{"compound": "Nb7B6C3", "space_group": "Cmmm", "system": "(010) surface", "method": "DFT (r2SCAN)", "remark": "on the second side of (010), with the saddle 0.30 eV below the gas", "kinetic barrier to dissociative adsorption of H2O gas with the r2SCAN meta-GGA [eV]": 0.00}
{"compound": "(110) tetragonal Ni3Al2 surface", "space_group": "I4/mmm", "method": "DFT (r2SCAN)", "remark": "on (110), with the saddle 0.02 eV below the gas", "kinetic barrier to dissociative adsorption of H2O gas with the r2SCAN meta-GGA [eV]": 0.00}
{"compound": "Li15Ge4", "space_group": "I-43d", "system": "(110) surface", "method": "DFT (r2SCAN)", "remark": "on the second side of (110), with the saddle 1.07 eV below the gas", "kinetic barrier to dissociative adsorption of H2O gas with the r2SCAN meta-GGA [eV]": 0.00}
{"compound": "Zr9Sn3C8", "space_group": "R-3m", "system": "(0001) surface", "method": "DFT (r2SCAN)", "remark": "on (0001), next to Sn", "kinetic barrier to dissociative adsorption of H2O gas with the r2SCAN meta-GGA [eV]": 0.40, "activation barrier E_a for H2O(ads) dissociation calculated with the r2SCAN functional [eV]": 0.67, "r2SCAN saddle-point energy for H2O dissociation [eV]": 0.4, "dissociative chemisorption energy of H2O with fragments on neighbouring sites at the r²SCAN level [eV]": -0.29}